{"formula": "monoclinic Pt2SSe3", "sg": "Pm", "xc": "GFN1-xTB (tight binding)", "remark": "doubtful: it relaxed to a cell whose proportions differ from the given one's by over 8%", "cell volume [Å³]": 114.5, "number of formula units Z": 1}
{"formula": "rhombohedral CsSbF6", "sg": "R-3", "xc": "CHGNet 0.3.0 (machine-learned potential)", "volume of the conventional unit cell (hexagonal axes) [Å³]": 496.4, "number of atoms in the cell": 24, "volume per atom [Å³]": 20.68}
{"formula": "orthorhombic NaInTe", "sg": "Cmcm", "xc": "PET-OMat-S (machine-learned potential)", "unit cell volume (12 atoms) [Å³]": 397.1}
{"formula": "monoclinic CdGaBiTe", "sg": "Cm", "xc": "r2SCAN meta-GGA", "volume of the unit cell (Z = 2) [Å³]": 268.6, "volume per atom [Å³]": 33.58}
{"formula": "Na5Ge2", "sg": "R-3m", "xc": "SevenNet-0 (machine-learned potential)", "volume of the conventional unit cell (hexagonal axes) [Å³]": 528.8, "number of formula units Z": 3}
{"formula": "cubic Cd4Te3Se", "sg": "P-43m", "xc": "LAK", "cell volume V [Å³]": 285.4, "number of formula units Z": 1}
{"formula": "tetragonal CaIr2SiGe", "sg": "P4/nmm", "xc": "r2SCAN meta-GGA", "cell volume [Å³]": 172.6, "number of formula units Z": 2, "volume per atom [Å³]": 17.26}
{"formula": "cubic SiC7", "sg": "P-43m", "xc": "r2SCAN meta-GGA", "volume of the unit cell (8 atoms) [Å³]": 54.80}
{"formula": "LuVO4", "sg": "C2/m", "xc": "r2SCAN+rVV10", "unit cell volume (24 atoms) [Å³]": 264.2}
{"formula": "CsGaSe2-mC64", "sg": "C2/c", "xc": "HSE06 hybrid DFT", "unit cell volume [Å³]": 2096, "number of atoms in the cell": 64}
{"formula": "orthorhombic RuNiAl2", "sg": "Cmmm", "xc": "MACE-MPA-0 (machine-learned potential)", "volume of the conventional unit cell [Å³]": 206.1, "number of formula units Z": 4}
{"formula": "hexagonal ZrWB4", "sg": "P-6m2", "xc": "DFT (PBE)", "unit-cell volume [Å³]": 121.5, "number of atoms in the cell": 12, "volume per atom [Å³]": 10.13}
{"formula": "zincblende AlN", "xc": "vdW-DF2", "unit cell volume (Z = 4) [Å³]": 87.52}
{"formula": "La2Ir2Zn", "sg": "Immm", "xc": "DFT (PBEsol)", "conventional cell volume (Z = 2) [Å³]": 213.1}
{"formula": "orthorhombic CaRh2SiB", "sg": "Cmcm", "xc": "r2SCAN meta-GGA", "unit cell volume (20 atoms) [Å³]": 311.4}
{"formula": "trigonal HfTaN2", "sg": "P-3m1", "xc": "DFT (PBEsol)", "conventional cell volume (Z = 1) [Å³]": 44.62}
{"formula": "monoclinic HgNpO2(TeO3)2", "sg": "C2/m", "xc": "r2SCAN+rVV10", "unit cell volume [Å³]": 373.0, "number of atoms in the cell": 24}
{"formula": "Ga3AlCl6", "sg": "Cmc21", "xc": "r2SCAN+rVV10", "unit-cell volume [Å³]": 1119, "number of atoms in the cell": 40}
{"formula": "CsCl-type LiAg", "xc": "MACE-MPA-0 (machine-learned potential)", "cell volume [Å³]": 32.18, "number of formula units Z": 1, "volume per atom [Å³]": 16.09}
{"formula": "tetragonal W2CoCu", "sg": "P4/mmm", "xc": "r2SCAN meta-GGA", "unit-cell volume [Å³]": 53.42, "number of atoms in the cell": 4}
{"formula": "hexagonal ReB2", "sg": "P63/mmc", "xc": "OFR2", "cell volume [Å³]": 107.3, "number of atoms in the cell": 12}
{"formula": "tetragonal AgNbO3", "xc": "DFT (PBE)", "unit cell volume (Z = 2) [Å³]": 124.3}
{"formula": "tetragonal Pd5InAs", "sg": "P4/mmm", "xc": "r2SCAN meta-GGA", "conventional cell volume [Å³]": 113.2, "number of formula units Z": 1}
{"formula": "trigonal PbGeTeO6", "sg": "P312", "xc": "HSE06 hybrid DFT", "volume of the unit cell (Z = 1) [Å³]": 123.7}